First-principles data

C16H14O2 in P21 / r2SCAN+rVV10 / conduction-band effective mass 8.20 mₑ
TlBaTeBr in R-3m / r2SCAN+rVV10 / conduction-band effective mass 1.00 mₑ
SrCaBiCmO6 in P-1 / DFT (r2SCAN) / conduction-band effective mass 0.60 mₑ
CsLi2(NH2)3 in Cmcm / r2SCAN+rVV10 / conduction-band effective mass 0.48 mₑ
Ni2Se3O8 in C2/c / r2SCAN+U / conduction-band effective mass 2.00 mₑ
PbCdBr2I2 in C2/m / r2SCAN+D3(BJ) (remark: doubtful) / conduction-band effective mass 0.38 mₑ
RbLi6NpO6 in R-3m / DFT (r2SCAN) / conduction-band effective mass 23.00 mₑ
In2Al3GaAs4Sb2 in P1 / r2SCAN+rVV10 / conduction-band effective mass 0.08 mₑ
CsNdHgSe3 in Cmcm / r2SCAN+rVV10 / conduction-band effective mass 0.29 mₑ
ordered In0.75Ga0.25BiS in P1 / HSE06+D3(BJ) / conduction-band effective mass 0.14 mₑ
ordered Mg0.4Cd0.6S in I-4m2 / rSCAN / conduction-band effective mass 0.22 mₑ
Rb2Na2Mg3ZnAs4 in Fmm2 / DFT (PBEsol) / conduction-band effective mass 0.10 mₑ
K2Cu4Sc4S9 in C2/m / DFT (r2SCAN) / conduction-band effective mass 1.10 mₑ
GaTaO4 in C2/m / DFT (r2SCAN) (remark: doubtful) / conduction-band effective mass 1.50 mₑ
LiSeAsS in Cm / DFT (r2SCAN) (remark: doubtful) / conduction-band effective mass 0.11 mₑ
Th3P4-type Hf3N4, uniaxial ε_[111] = +2.4%, ε⊥ = 0 / GLLB-SC / conduction-band effective mass 0.46 mₑ
C30H32N2 in P-1 / r2SCAN+rVV10 / conduction-band effective mass 4.10 mₑ
PbAg2C2O6 in P-3 / DFT (LDA) / conduction-band effective mass 1.32 mₑ
Rb2Nd2PaS6 in C2/m / r2SCAN+rVV10 / conduction-band effective mass 1.30 mₑ
GaMo4S8 in R3m / DFT (r2SCAN) / conduction-band effective mass 9.80 mₑ
Ba2Sr2Se3Te in I4/mmm, at 8 GPa / TM / conduction-band effective mass 0.34 mₑ
Pd(SeO3)2 in P21/c / DFT (r2SCAN) / conduction-band effective mass 1.60 mₑ
Mg2CdZnTe2Se2 in Pmm2 / DFT (r2SCAN) / conduction-band effective mass 0.17 mₑ
SbGaO3 in Cm / LDA (VWN) / conduction-band effective mass 0.40 mₑ
Ba3SrNb2O9 in P63/mmc / DFT (r2SCAN) / conduction-band effective mass 1.90 mₑ
LaSnF5 in C2/c / DFT (r2SCAN) / conduction-band effective mass 1.70 mₑ
Zr2CoRhSb2 in Pm / DFT (r2SCAN) / conduction-band effective mass 1.90 mₑ
K2PdS3 in C2/m / r2SCAN+rVV10 (remark: doubtful) / conduction-band effective mass 2.36 mₑ
SiO2 in P21/c / hybrid DFT (HSE06) / conduction-band effective mass 0.57 mₑ; vs lab value: SiO2 (amorphous): electron mass = 0.5 m_e (film, tunnelling effective mass, thermally grown thin oxide, Fowler-Nordheim tunnelling)
BaHfSeS2 in P4/mmm / r2SCAN+rVV10 / conduction-band effective mass 0.26 mₑ
CaPdO3 in R-3 / DFT (r2SCAN) / conduction-band effective mass 5.00 mₑ
V4O3F9 in P1 / r2SCAN+U / conduction-band effective mass 5.50 mₑ